Computed values

* LiCd2In5As4Te4 (P-421m): DFT (r2SCAN) volume of the conventional unit cell (Z = 2) 996.2 Å³
* Hf2ZrTi2N5 (Imm2): DFT-PBE volume of the conventional unit cell 220.7 Å³, number of formula units Z 2
* KTlO (R-3m): vdW-DF3-opt1 volume of the conventional unit cell (hexagonal axes, Z = 6) 405.6 Å³
* HfSn3S3Se5 (P3m1, trigonal): r2SCAN+D3(BJ) volume of the conventional unit cell (Z = 1) 298.2 Å³
* MgV2Se4 (Fd-3m, cubic): DFT-PBEsol volume of the conventional unit cell (56 atoms) 1211 Å³
* MgCdSn2P4 (I-4, tetragonal): r2SCAN+rVV10 volume of the conventional unit cell 400.0 Å³, number of atoms in the cell 16
* hexagonal hafnium diboride: DFT-PBEsol volume of the conventional unit cell (Z = 1) 29.27 Å³, volume per atom 9.755 Å³
* MgCdS2 (P1, triclinic): DFT (r2SCAN) volume of the conventional unit cell 186.8 Å³, number of formula units Z 2